formula; space group; case; functional; result
V2SBr4; C2/c, #15; bands: pbesol; constrained RPA (on PBEsol's bands without spin); "on-site Coulomb repulsion U in the frontier d bands from constrained RPA 2.5 eV; intra-atomic exchange parameter J_cRPA for the frontier d states 0.35 eV; U_cRPA/W for the frontier d states 2.17; ratio of the intersite electron-transfer energy cost to the hopping-induced orbital broadening 1.41"
CuBr2; C2/m; -; constrained RPA (on PBEsol's bands without spin); "on-site Coulomb repulsion U in the frontier d bands from constrained RPA 1.9 eV; U_cRPA/W for the frontier d states 1.94; ratio of the intersite electron-transfer energy cost to the hopping-induced orbital broadening 1.91"
ZrAgF6; P-1, #2; -; constrained RPA (on PBEsol's bands without spin); "on-site Coulomb repulsion U in the frontier d bands from constrained RPA 2.1 eV; U_cRPA/W for the frontier d states 4.25; ratio of the intersite electron-transfer energy cost to the hopping-induced orbital broadening 5.06"